r2SCAN with HSE06 band edges run on Rh2O3(II)-type In2O3, substitutional C on the O site (CO), Wyckoff position 8d at (0.15, 0.39, 0.4), chemical potential limit that minimizes the defect formation energy (remark: further charges may be stable) finished: E_f(q = +4, EF = E_VBM) = -5.17 eV, E_f(q = +3, EF = E_VBM) = -2.92 eV, E_f(q = 0, EF = E_VBM) = 4.32 eV